First-principles data

With r2SCAN+rVV10, we obtain for BaTeSe2 (Pm, #6) a states at Fermi level with spin-orbit coupling of 0.04 per eV per atom. Calculations on Th3Tl5 (Cmcm, #63) with r²SCAN yield a states at Fermi level with spin-orbit coupling of 0.54 per eV per atom. With r²SCAN, we obtain for Hf3MoMn8 (P1, #1) a states at Fermi level with spin-orbit coupling of 0.75 per eV per atom. Calculations on Sr2Cu3ZnSn4 (P-4m2, #115) with r²SCAN yield a states at Fermi level with spin-orbit coupling of 0.37 per eV per atom. With r²SCAN, we obtain for La3Ir2Pd2Sn4 (Immm, #71) a states at Fermi level with spin-orbit coupling of 0.54 per eV per atom. With r²SCAN, we obtain for Hf3NiIr2GaAl2 (Amm2, #38) a states at Fermi level with spin-orbit coupling of 0.23 per eV per atom. Calculations on SrAgBi (Pnma) with r2SCAN+rVV10 yield a states at Fermi level with spin-orbit coupling of 0.05 per eV per atom. With r²SCAN, we obtain for La4ZnSn8 (Pmm2, #25) a states at Fermi level with spin-orbit coupling of 0.31 per eV per atom. With r²SCAN, we obtain for ScNiRhSn (F-43m, #216) a states at Fermi level with spin-orbit coupling of 0.50 per eV per atom. Calculations on SrCaLa2Ir (P4/mmm) with r²SCAN yield a states at Fermi level with spin-orbit coupling of 0.62 per eV per atom. Calculations on Au6ZnAl2 (Fmmm, #69) with r²SCAN yield a states at Fermi level with spin-orbit coupling of 0.25 per eV per atom. With r²SCAN, we obtain for Y6Mg23Bi (Fm-3m) a states at Fermi level with spin-orbit coupling of 0.62 per eV per atom.